| Compound | Space group | Theory | Remark | Mean electron mass [electron masses] |
|---|---|---|---|---|
| ordered HgSe0.25S0.75 | Pmn21 | HSE06+SOC | - | 0.05 |
| C32H36Br2N4 | P-1 | r2SCAN+rVV10 | - | 3.00 |
| Sc3Y2Al2N7 | R-3m | TASK | - | 0.32 |
| RbNaIrF6 | P312 | DFT-r2SCAN | doubtful | 9.16 |